Zr₅Tl intermetallic (space group Cmmm) | PET-OMAD-S (machine-learned potential) | volume of the unit cell (12 atoms) 263.1 Å³ | volume per atom 21.93 Å³
Ca2ZnSi2O7 (space group P-421m) | r²SCAN0 | volume of the unit cell (Z = 2) 301.0 Å³
NiMgP₂O₇ (space group C2) | r²SCAN+U | volume of the unit cell (Z = 2) 233.0 Å³ | volume per atom 10.59 Å³
hafnium tantalum niobium germanide (Hf₂TaNbGe₂) (space group Immm) | r²SCAN+D3(BJ)-ATM+SOC | volume of the unit cell 216.6 Å³ | number of formula units Z 2 | volume per atom 18.05 Å³
SnSiO₄ (space group F4̄3m) | RPBE | volume of the unit cell 558.4 Å³ | number of formula units Z 4
antifluorite Li₂Se (space group Fm3̄m) | MS2 | volume of the unit cell 212.3 Å³ | number of atoms in the cell 12
K5AuBr4 (space group C2/m) | r²SCAN+rVV10 | volume of the unit cell 702.4 Å³ | number of atoms in the cell 20
LaPd2As2 (space group I4/mmm) | PBE | volume of the unit cell (10 atoms) 198.9 Å³ | volume per atom 19.89 Å³
tantalum niobium phosphide (TaNb₂P₃) (space group P6̄m2) | r²SCAN | volume of the unit cell 95.64 Å³ | number of formula units Z 1 | volume per atom 15.94 Å³
Rb3K3OS2 (space group Fmm2) | r²SCAN+D3(BJ)-ATM | volume of the unit cell (36 atoms) 1016 Å³
silver zirconium selenide (Ag₃ZrSe₄) (space group Fmm2) | PBEsol | volume of the unit cell 841.8 Å³ | number of formula units Z 4 | volume per atom 26.30 Å³
VFeCoAg intermetallic (space group Pmmm) | PET-OMat-S (machine-learned potential) | volume of the unit cell 52.21 Å³ | number of atoms in the cell 4 | volume per atom 13.05 Å³